Computed values

r2SCAN+rVV10 predicts that CsNaOsCl₆ in C2, no. 5 has a m*_h,a of 3.1 m0.
r2SCAN+rVV10 predicts that Er₂H₂IBr₃ in P3m1, no. 156 has an ab-plane hole mass of 1.2 m0.
r2SCAN+rVV10 gives KTl₂UCl₈ in P2/m, no. 10 a hole mass 2° off the c-axis of 3.1 m0, a m_h* along b of 22 m0 and a hole effective mass at 2° from the a* axis of 29 m0.
r2SCAN+rVV10 gives K2SrI2Cl2 in I4/mmm an ab-plane hole mass of 3.6 m0 and a c-axis hole effective mass of 4.1 m0.
DFT (r2SCAN) predicts that post-perovskite CaRuO₃ has a m*_h,a of 0.90 m0, a c-axis hole effective mass of 13 m0 and a m_h* along b of 24 m0.